DFT results

[LDA] cobalt arsenide (CoAs) (space group P63/mmc, No. 194): unit-cell volume = 52.31 Å³, number of formula units Z = 2, volume per atom = 13.08 Å³
[r²SCAN] Ni2GaSn2 (space group P-3m1): unit cell volume (Z = 1) = 83.80 Å³